First-principles data

At the r²SCAN level, Ga₂CuY in Cmcm shows a hyperbolic bandwidth of 0.00 eV and an average imaginary part of the interband relative permittivity (800–2500 nm) of 24. At the r²SCAN level, LaY2Ga4 in Immm shows a hyperbolic bandwidth of 0.00 eV and an average imaginary part of the interband relative permittivity (800–2500 nm) of 25.